AuInSiTe4 (space group I-4) / DFT-r2SCAN / cell volume V (14 atoms) 448.0 Å³ / volume per atom 32.00 Å³
trigonal CsInBiH (space group P3m1) / DFT-HSE06 / cell volume V (4 atoms) 135.3 Å³
cubic CuAu3 (space group Pm-3m) / PET-OMAD-S (machine-learned potential) / cell volume V 62.54 Å³ / number of atoms in the cell 4
rhombohedral KCoTe2 (space group R3m) / r2SCAN+rVV10 / cell volume V (hexagonal axes) 312.2 Å³ / number of formula units Z 3 / volume per atom 26.02 Å³
AgAuTe2 (space group C2/m) / r2SCAN+rVV10 / cell volume V 199.4 Å³ / number of atoms in the cell 8
Rb2PtS2 (space group Immm) / r2SCAN+rVV10 / cell volume V (Z = 2) 258.2 Å³
monoclinic GaAl2CrS6 (space group C2/c) / DFT-r2SCAN / cell volume V 762.8 Å³ / number of atoms in the cell 40 / volume per atom 19.07 Å³
rhombohedral ZnIn4P4Te (space group R3m) / DFT-r2SCAN / cell volume V (hexagonal axes, 30 atoms) 797.1 Å³ / volume per atom 26.57 Å³
tetragonal Pb3CdSe4 (space group P4/mmm) / MACE-MPA-0 (machine-learned potential) / cell volume V (Z = 1) 229.0 Å³
orthorhombic Ca8Zn6CdIn (space group Cmmm) / PET-MAD-S 1.6 (machine-learned potential) / cell volume V (32 atoms) 813.6 Å³
orthorhombic CaSi6N8 (space group Imm2) / DFT-r2SCAN / cell volume V (30 atoms) 351.0 Å³ / volume per atom 11.70 Å³
tetragonal Rb2InH5 (space group I4mm) / DFT-PBEsol / cell volume V (16 atoms) 310.9 Å³
Li2CdSiSe4 (space group I-4) / PBE+D4 / cell volume V (16 atoms) 382.5 Å³
orthorhombic Ba2Cu2S3O (space group Fmmm) / DFT-PBEsol / cell volume V (Z = 4) 683.6 Å³ / volume per atom 21.36 Å³
InGaAl2O6 (space group C2/c) / DFT-r2SCAN / cell volume V 463.2 Å³ / number of formula units Z 4
Na2LiCr4O8 (space group Pmmn) / PBE+U / cell volume V (Z = 2) 332.4 Å³
rhombohedral perovskite KNbO3 / DFT-PBEsol / cell volume V (hexagonal axes) 192.2 Å³ / number of atoms in the cell 15 / volume per atom 12.81 Å³
tetragonal Ni3Pt (space group I4/mmm) / DFT (LDA) / cell volume V 90.47 Å³ / number of atoms in the cell 8 / volume per atom 11.31 Å³
CsGdCdSe3 (space group Cmcm) / PBE+U / cell volume V 804.2 Å³ / number of formula units Z 4
orthorhombic HfTiSi4 (space group F222) / DFT-PBEsol / cell volume V 358.0 Å³ / number of formula units Z 4 / volume per atom 14.92 Å³
cubic ordered Mg0.5Zn0.5Pt3 (space group Fm-3m) / DFT-HSE06 / cell volume V (32 atoms) 476.1 Å³
rhombohedral ordered PbS0.6Te0.4 (space group R-3m) / PET-MAD-S 1.6 (machine-learned potential) / cell volume V (hexagonal axes) 898.1 Å³ / number of atoms in the cell 30
orthorhombic Ni2Pt5Ga (space group Pbam) / DFT-r2SCAN / cell volume V (Z = 2) 225.4 Å³
monoclinic NaSbO (space group P2_1/m) / DFT-r2SCAN / cell volume V 112.1 Å³ / number of formula units Z 2 / volume per atom 18.69 Å³
tetragonal CsFe2Sb2 (space group I4/mmm) / PET-OMat-S (machine-learned potential) (remark: doubtful: the cells may differ in a second way, such as a distortion that only some of them made, so their differences needn't come from the stated change) / cell volume V (Z = 2) 262.5 Å³
orthorhombic RbGd2F7 (space group Cmcm) / DFT-PBE / cell volume V (Z = 4) 645.2 Å³
trigonal Pb2BiAsF4 (space group P3m1) / rev-vdW-DF2 / cell volume V 173.1 Å³ / number of formula units Z 1
Pb3Sn2SSe4 (space group R3m) / DFT-r2SCAN / cell volume V (hexagonal axes) 840.6 Å³ / number of formula units Z 3
tetragonal Al2NP (space group P-4m2) / DFT-PBE / cell volume V 119.6 Å³ / number of atoms in the cell 8
rhombohedral CdZn3Se3Te (space group R3m) / Stillinger-Weber (force field) / cell volume V (hexagonal axes) 609.9 Å³ / number of formula units Z 3 / volume per atom 25.41 Å³
zinc-blende GaBi (space group F-43m) / SevenNet-0 (machine-learned potential) / cell volume V 265.2 Å³ / number of formula units Z 4 / volume per atom 33.15 Å³
hexagonal Ta4Al23 (space group P6_3/mmc) / r2SCAN+rVV10 / cell volume V 920.6 Å³ / number of formula units Z 2